formula  space group  case  functional  remark  result
Cs2LiCaI5  Cmc2_1  -  r2SCAN+rVV10  -  per-atom electron population of the occupied Cs(5p) states 6.0; normalized first moment of the occupied Cs 5p projected density of states about the VBM -7.04 eV; per-atom electron population of the occupied I(5p) states 5.7; normalized first moment of the occupied I 5p projected density of states about the VBM -1.03 eV
ScRh4Al3  R-3m  -  MACE-MPA-0 (machine-learned potential)  -  shear modulus (VRH average) 88.06 GPa; isotropic Young's modulus in the Voigt–Reuss–Hill (VRH) scheme 228.2 GPa; elastic stiffness coefficient c11 307.5 GPa; elastic stiffness coefficient c12 129.9 GPa; elastic stiffness coefficient c13 120.1 GPa; elastic stiffness coefficient c33 320.1 GPa
K2TeClF5  P2_1/c  -  r²SCAN  -  per-atom electron population of the occupied K(3p) states 6.0; normalized first moment of the occupied K 3p projected density of states about the VBM -10.94 eV; per-atom electron population of the occupied Te(5s) states 1.6; normalized first moment of the occupied Te 5s projected density of states about the VBM -8.31 eV; per-atom electron population of the occupied Te(5p) states 1.5; normalized first moment of the occupied Te 5p projected density of states about the VBM -5.15 eV
TiNi2Pd3  Cmmm  -  r²SCAN  -  hyperbolic window width 0.00 eV; absorptive part ε_2 of the interband dielectric function averaged from 800 to 2500 nm 45
KAgTiBr6  P-31c  -  r2SCAN+rVV10  -  per-atom electron population of the occupied K(3p) states 6.0; normalized first moment of the occupied K 3p projected density of states about the VBM -12.65 eV; per-atom electron population of the occupied Ag(4d) states 9.9; normalized first moment of the occupied Ag 4d projected density of states about the VBM -1.95 eV; per-atom electron population of the occupied Ti(3d) states 2.5; per-atom electron population of the occupied Br(4p) states 5.4
Ti3Sn5S12  Pm  (001) facet, S-terminated, with Sn and S beneath, from the bulk band edges  HSE  -  E_vac − E_VBM 5.77 eV
CoFeAlO4  P4_122  -  r2SCAN+U  -  phonon contribution to the Helmholtz free energy (T = 50 K) 74 meV atom⁻¹; phonon contribution to the Helmholtz free energy (T = 100 K) 74 meV atom⁻¹; phonon contribution to the Helmholtz free energy (T = 200 K) 68 meV atom⁻¹; phonon contribution to the Helmholtz free energy (T = 298 K) 55 meV atom⁻¹; phonon contribution to the Helmholtz free energy (T = 600 K) -17 meV atom⁻¹; phonon contribution to the Helmholtz free energy (T = 1000 K) -168 meV atom⁻¹
HfTa3Si2  Cmmm  (111) surface  r²SCAN  -  γ_surf 2.57 J/m2
Rb2K3US6  C2/m  -  HSE  -  calculated minimum direct energy gap 0.32 eV
SrIn2GeSi  P3m1  -  r²SCAN  -  reflectance at 450 nm 59 %; reflectance at 550 nm 50 %; reflectance at 633 nm 49 %; reflectance at 650 nm 50 %
CaPtSiO5  P2_12_12_1  -  r²SCAN  -  crystal density 5.87 g/cm³; formation energy with respect to competing phases 97 meV atom⁻¹; cohesive energy (E_coh) 5.52 eV atom⁻¹
Ga3PAs2  Pm  V_As^0 center (site 2 of 4), calculated in a cell of 24 atoms  r²SCAN  -  mean outward relaxation of the nearest neighbours around the defect -0.137 Å; maximum atomic displacement in the host lattice 0.440 Å
ZnSnAsP  I2_12_12_1  -  r²SCAN  -  root mean square displacement (RMSD) of As along the crystallographic a axis at 298 K 0.092 Å; square root of the b-axis mean-square displacement of As at 298 K 0.094 Å; rms displacement of As along c at 298 K 0.092 Å; root mean square displacement (RMSD) of P along the crystallographic a axis at 298 K 0.091 Å; square root of the b-axis mean-square displacement of P at 298 K 0.091 Å; rms displacement of P along c at 298 K 0.093 Å
Ti5Fe3  P4/mmm  (110) surface  r²SCAN  -  γ_surf 2.09 J/m2
Ga2Te3  Cc  O on Te's site, site 4a at 0.13 0.42 0.36  r2SCAN+rVV10 with HSE06 band edges  -  ZPL energy for hole capture by the -2 charge state 0.88 eV; Franck–Condon shift for hole capture at charge -2 0.30 eV; avg. phonon energy (h⁺ capture at q = -2) 19 meV; lower bound on the HR factor for hole capture at charge -2 15.8; classical barrier for nonradiative hole capture in charge state -2 0.28 eV; PL peak position for radiative hole capture by the -2 charge state 0.58 eV
Mn3Co5  Cmmm  -  r²SCAN  -  plasma frequency 4.08 eV; rms Fermi velocity ⟨v_F²⟩^(1/2) 4.22 ×10⁵ m/s; ρλ 15.1 ×10⁻¹⁶ Ω m²; lowest free-carrier plasma energy 4.01 eV; Drude plasma energy (maximum over directions) 4.15 eV; resistivity scaling figure of merit ρλ for the best axis 14.4 ×10⁻¹⁶ Ω m²
RbSb  P21/c  (010) surface, 10.7 Å film  GGA-PBEsol  -  E_vac − E_VBM 3.01 eV
CaAl2O4  P21/m  Cd substituting for Ca, 1 in 4  GGA-PBEsol  -  energy of substitution 4.49 eV
Nb4GeC2Sb  P-6m2  -  optB88-vdW  -  V/N 15.3 A^3/atom
CdHOBr  P63mc  +4.5% biaxial strain in the (0001) plane  vdW-DF2  -  calculated smallest direct gap 1.188 eV
ScRu2  P6_3/mmc  -  r2SCAN with the coupling to phonons  -  r2SCAN electronic specific heat coefficient γ, including any spin-orbit correction 13.74 mJ/(mol K²)
Li5AlS4  P2_1/m  electron carriers  HSE06 with spin–orbit coupling  -  absolute Seebeck coefficient S(T = 300 K) at doping level N = 1e+18 cm⁻³ -433 uV/K; absolute Seebeck coefficient S(T = 300 K) at doping level N = 1e+19 cm⁻³ -244 uV/K; absolute Seebeck coefficient S(T = 300 K) at doping level N = 1e+20 cm⁻³ -114 uV/K; absolute Seebeck coefficient S(T = 300 K) at doping level N = 1e+21 cm⁻³ -36 uV/K
SrCaN  C2/m  -  r2SCAN+rVV10  -  size of the Ca NMR quadrupolar coupling C_Q 1.56 MHz; position of the highest-frequency peak in the calcium NQR spectrum 0.320 MHz; EFG V_zz (N) 1.17 ×10²¹ V/m²; EFG asymmetry parameter η at the N site 0.01; size of the N NMR quadrupolar coupling C_Q 0.580 MHz; position of the highest-frequency peak in the nitrogen NQR spectrum 0.436 MHz
Ba3Sc4O9  R-3m  Ba vacancy, site 6c at 0 0 0.42  r2SCAN with HSE06 band edges  -  emission linewidth at 300 K for electron capture by the -1 charge state 0.54 eV
BaHfSb2O8  C2/m  -1.5% biaxial strain in the (001) plane  HSE  -  lattice parameter a 8.742 Å; b lattice parameter 5.837 Å; lattice parameter c 8.080 Å; crystal density 5.543 g/cm³; ⟨d_NN⟩ 1.950 Å; min. Hf–1NN distance 2.021 Å
Ba3AgSi2O8  C2/m  -  r²SCAN  -  EFG V_zz (Ag) 12.6 ×10²¹ V/m²; EFG asymmetry parameter η at the Ag site 0.19; EFG V_zz (Si) -2.37 ×10²¹ V/m²; EFG asymmetry parameter η at the Si site 0.73
FrBaTaS4  P21/m  -  r2SCAN+rVV10  -  formation energy relative to the convex hull 0.0 meV atom⁻¹; crystal density 4.92 g/cm³; DFT+SOC formation energy -1.718 eV atom⁻¹
CsCl-type TbMg(110)/α-CaF2(110)  -  -  r2SCAN+rVV10 with HSE06 band edges  this method failed a lab check: a barrier's change between two metals on one substrate; 4f levels left out  Schottky barrier to the conduction band 1.49 eV; Schottky barrier to the valence band 8.00 eV
C12H10CoN2O6  C2/c  -  r2SCAN+rVV10  -  C11 39.8 GPa; C12 20.5 GPa; C13 12.9 GPa; C22 143 GPa; C23 9.8 GPa; C33 32.9 GPa
ZnIn2Se2S2  C2  temp. 600 K  r2SCAN+rVV10  -  median phonon mean free path for heat conduction 44 nm; median phonon group velocity (heat-carrying modes) 2.0 km s⁻¹; median heat-carrier lifetime 18 ps
AgCN4H4  P-1  holes  r2SCAN with spin–orbit coupling  -  maximum PF/τ at 300 K 9.5 ×10¹⁰ W/(m K² s); maximum PF/τ at 600 K 19 ×10¹⁰ W/(m K² s); maximum PF/τ at 900 K 25 ×10¹⁰ W/(m K² s)
Cu2(SO4)3  R-3  -  r²SCAN  -  EFG V_zz (S) 0.97 ×10²¹ V/m²; EFG asymmetry parameter η at the S site 0.44; size of the S NMR quadrupolar coupling C_Q 1.63 MHz; position of the highest-frequency peak in the sulfur NQR spectrum 0.839 MHz